Calculated properties

cubic perovskite Cl$_3$CsHg; MACE-MPA-0 (machine-learned potential); unit cell volume (Z = 1) 158.0 Å³; volume per atom 31.60 Å³
cadmium sulfide (CdS) (P6$_3$/mmc); PBEsol; conventional cell volume (Z = 2) 80.32 Å³
AgCdNaO$_4$Si (I$\bar{4}$); HSE06; volume of the unit cell (16 atoms) 222.5 Å³; volume per atom 13.90 Å³
Ba2BrNaO6 (Fm-3m, cubic); PBEsol+D3(BJ); unit cell volume 534.6 Å³; number of atoms in the cell 40
ZrS2 (Pbca); PET-MAD-S 1.6 (machine-learned potential); unit-cell volume 482.5 Å³; number of atoms in the cell 24
Mg$_2$S$_3$TeZn$_2$ (R3m); PBEsol+D3(BJ); unit cell volume (hexagonal axes) 535.8 Å³; number of formula units Z 3; volume per atom 22.32 Å³
lead metastannate (PbSnO$_3$) (R32); PBE; conventional cell volume (hexagonal axes) 459.8 Å³; number of atoms in the cell 30; volume per atom 15.33 Å³
AsC$_2$SbSc$_4$ (P$\bar{6}$m2); vdW-DF3-opt2; unit cell volume (Z = 1) 135.2 Å³
SiGe7 (P-4m2); r2SCAN+SOC; cell volume (8 atoms) 179.5 Å³; volume per atom 22.43 Å³
ruthenium (Ru) (Im$\bar{3}$m); EAM (force field); cell volume V 26.75 Å³; number of atoms in the cell 2
Sr2Pd4InAs3 (P-4m2); r2SCAN; cell volume V (Z = 1) 205.9 Å³
LaNi$_2$Sc (Amm2); HSE06; volume of the conventional unit cell 155.8 Å³; number of atoms in the cell 8; volume per atom 19.48 Å³
C$_2$N$_2$Ti$_5$Zr (C2); GFN1-xTB (tight binding); volume of the unit cell (20 atoms) 231.3 Å³
Bi$_2$SbY$_3$ (P$\bar{3}$m1); r2SCAN+SOC; unit cell volume (Z = 1) 185.2 Å³
CuPSe (Pmn2$_1$); optB88-vdW; unit-cell volume (6 atoms) 111.8 Å³
CdI2-type zirconium diselenide; r2SCAN+D3(BJ); unit cell volume (Z = 1) 76.56 Å³